First-principles data

[DFT (r2SCAN)] Ni₄GaSn [Pmc2₁, orthorhombic]: N(E_F) including spin-orbit coupling = 0.34 per eV per atom
[r2SCAN + SOC] Y2Pt2O7 [Fd-3m] (remark: The holes are so heavy that they may hop rather than move in bands, which the calculation assumes): 900 K thermoelectric power (TEP) without doping = -784 μV/K
[HISS] PdPtSi₄ [Fdd2, orthorhombic]: theoretical band gap = 0.00 eV
[hybrid DFT (HSE06)] In₂MoO₆ [P4₂/mnm, tetragonal], O self-interstitial (Oᵢ) (remark: further charges may be stable): trap level E_t − E_v (0/2−) = 2.23 eV, trap depth E_c − E_t (0/2−) = 0.09 eV
[DFT (r2SCAN)] LaP7 [P21/c]: energy above the convex hull = 0.0 meV/atom, crystal binding energy relative to isolated atoms = 3.98 eV/atom, crystal density = 3.57 g/cm3 [measured: density 3.67 g/cm³ (single crystal, X-ray diffraction)]
[hybrid DFT (HSE06)] cubic GaAs, Se–Se complex (SeAs–SeAs): pairing energy for Se_{As}¹⁺ + Se_{As}¹⁺ → (Se_{As}-Se_{As})²⁺ (energy cost of separating the pair) = -0.28 eV
[hybrid DFT (HSE06)] ScHfGa6 [P4/mmm], neutral Sc vacancy, 32-atom cell: near-Fermi-level density of states (DOS, window half-width ≈ 0.4 eV) = 0.296 states/eV per atom
[hybrid DFT (HSE06)] amorphous Ta2O5, interstitial C, mean over sites (remark: this method failed its lab check; a learned potential made the glass; only 3 of 6 sites gave a value): U_eff (q = +3) = -2.45 eV, U_eff (q = +2) = 2.08 eV